Calculated properties

Zr(0001) grown on YSi(001), fit 4 / r2SCAN+rVV10 / work of separation (WoS) 2.68 J m⁻² / d_min (film–substrate) 2.73 Å / contact potential difference (CPD) 1.18 eV
Im-3m Mo(110) on P63/mmc Mg(0001) / r2SCAN+rVV10 / work of separation (WoS) 2.66 J m⁻² / d_min (film–substrate) 2.72 Å / contact potential difference (CPD) 0.823 eV
Bi2Al4O9(010) grown on SrTiO3(110) / r2SCAN+rVV10 / work of separation (WoS) 0.431 J m⁻² / d_min (film–substrate) 2.24 Å / interface dipole -1.00 eV
Pnma GdGaO3(001) on Fm-3m PoO2(110) / r2SCAN+rVV10 / work of separation (WoS) 1.40 J m⁻² / d_min (film–substrate) 2.28 Å / interface dipole 1.43 eV
CoS2(100) grown on ZrOS(100) / r2SCAN+rVV10 (remark: this method failed a lab check: work of separation) / work of separation (WoS) 1.54 J m⁻²
BAs(110) grown on Mg2SiO4(010) / r2SCAN+rVV10 / work of separation (WoS) 1.36 J m⁻² / d_min (film–substrate) 1.45 Å / interface dipole 1.52 eV
Ta(111) grown on GaGeTe(0001) / r2SCAN+rVV10 (remark: this method failed a lab check: work of separation) / work of separation (WoS) 1.63 J m⁻²
Ba2PbO4(001) grown on SiC(100) (F-43m) / r2SCAN+rVV10 / work of separation (WoS) 3.28 J m⁻² / d_min (film–substrate) 1.61 Å / interface dipole -2.82 eV